Computed values

ZrGe2O6 in P-31m, +6.75% shear strain between [11-20] and [0001] / PBEsol / energy relative to the unstrained cell: 21.91 meV/atom / shear stress: 9.958 GPa
Cu2SiS3 in Imm2, (010) surface, 10.8 Å film / HSE06 / surface energy: 0.2 J/m²
KSiBO4 in P31c / r2SCAN shifted to the HSE06 gap / refractive index at long wavelengths: 1.58 / electronic permittivity: 2.49 / refractive index at 589 nm: 1.59 / birefringence at long wavelengths: 0.003 / birefringence at 589 nm: 0.002 / Abbe number: 93
monolayer LaOBr stacked on monolayer BiITe / r2SCAN+rVV10 with HSE06 band edges (remark: this method failed a lab check: barrier for holes) / hole barrier from the lower sheet into the upper: 2.14 eV
Hg2Ta3Se6 in P3m1 / r2SCAN+rVV10 (remark: the magnetic order is undecided) / largest atomic moment: 0.38 μB / magnetisation: 0.10 T / size of the spin polarisation at Fermi level: 32 % / lead of parallel spins over the best other order: 1 meV per magnetic atom
CsMnCl3·2H2O in Pcca / r2SCAN+U shifted to the HSE06 gap / refractive index at long wavelengths: 1.64 / electronic permittivity: 2.70 / refractive index at 589 nm: 1.66 / birefringence at long wavelengths: 0.061 / birefringence at 589 nm: 0.064 / Abbe number: 48
Ba2Pt4Ge3Sb in P-4m2 / r2SCAN / width of hyperbolic range: 0.00 eV / mean interband ε2 from 800 to 2500 nm: 31
C3H3F3NNaO3S in Pnma / r2SCAN+rVV10 / energy above hull: 282 meV/atom / cohesive energy: 4.42 eV/atom / density: 1.98 g/cm³
YFe2Ga2C in P4/mmm, -1.5% biaxial strain in the (001) plane / HSE06 / volume: 13 Å³ per atom
HgZn3O4 in Pmn21 / r2SCAN / mean linear thermal expansion (200 K): 1.8 ppm/K / mean linear thermal expansion (300 K): 3.5 ppm/K / mean linear thermal expansion (400 K): 4.3 ppm/K / mean linear thermal expansion (500 K): 4.8 ppm/K / mean linear thermal expansion (700 K): 5.2 ppm/K / mean linear thermal expansion (1000 K): 5.4 ppm/K
La6O8(O2) in P-31m / r2SCAN / net magnetic moment: 0.0 μB per atom
TiNbGe in I4/mmm / PBEsol / lowest optical phonon at the zone centre (negative if imaginary): 114.0 cm⁻¹